PET-OMat-S (machine-learned potential) gives SrMgZnGa2 (space group #119) a C44 of 33.74 GPa, an isotropic Poisson ratio (VRH) of 0.255, a longitudinal sound velocity vl (polycrystalline) of 3.979 km s⁻¹, a transverse elastic wave velocity in the polycrystal of 2.280 km s⁻¹ and a Debye temperature ΘD from the average sound velocity of 266.9 K.
PET-OMat-S (machine-learned potential) predicts that Ti4Co5Al (space group #123) has a C44 of 74.69 GPa, an isotropic Poisson ratio (VRH) of 0.304, a longitudinal sound velocity vl (polycrystalline) of 6.144 km s⁻¹, a transverse elastic wave velocity in the polycrystal of 3.258 km s⁻¹ and a Debye temperature ΘD from the average sound velocity of 461.6 K.
SevenNet-0 (machine-learned potential) predicts that MnRu2PtNi4 (space group P4/mmm) has a C44 of 91.64 GPa, an isotropic Poisson ratio (VRH) of 0.350, a longitudinal sound velocity vl (polycrystalline) of 5.105 km s⁻¹, a transverse elastic wave velocity in the polycrystal of 2.454 km s⁻¹ and a Debye temperature ΘD from the average sound velocity of 356.1 K.
PET-OMat-S (machine-learned potential) predicts that Hf8NiCo3 (space group #123) has a C44 of 46.56 GPa, an isotropic Poisson ratio (VRH) of 0.339, a longitudinal sound velocity vl (polycrystalline) of 3.803 km s⁻¹, a transverse elastic wave velocity in the polycrystal of 1.879 km s⁻¹ and a Debye temperature ΘD from the average sound velocity of 240.6 K.
WC gives Ni3Sb (space group Pm-3m) a C44 of 76.27 GPa, an isotropic Poisson ratio (VRH) of 0.334, a longitudinal sound velocity vl (polycrystalline) of 5.361 km s⁻¹, a transverse elastic wave velocity in the polycrystal of 2.679 km s⁻¹ and a Debye temperature ΘD from the average sound velocity of 385.2 K.
PET-OMat-S (machine-learned potential) predicts that V2Os3 (space group #139) has a C44 of 106.3 GPa, an isotropic Poisson ratio (VRH) of 0.324, a longitudinal sound velocity vl (polycrystalline) of 5.186 km s⁻¹, a transverse elastic wave velocity in the polycrystal of 2.644 km s⁻¹ and a Debye temperature ΘD from the average sound velocity of 365.0 K.
PET-OMat-S (machine-learned potential) gives NaMoCl6 (space group #148) a C44 of 6.13 GPa, an isotropic Poisson ratio (VRH) of 0.237, a longitudinal sound velocity vl (polycrystalline) of 2.424 km s⁻¹, a transverse elastic wave velocity in the polycrystal of 1.423 km s⁻¹ and a Debye temperature ΘD from the average sound velocity of 155.6 K.
PET-OMAD-S (machine-learned potential) predicts that Y4Sn2N (space group #139) has a C44 of 31.72 GPa, an isotropic Poisson ratio (VRH) of 0.260, a longitudinal sound velocity vl (polycrystalline) of 4.797 km s⁻¹, a transverse elastic wave velocity in the polycrystal of 2.731 km s⁻¹ and a Debye temperature ΘD from the average sound velocity of 312.2 K.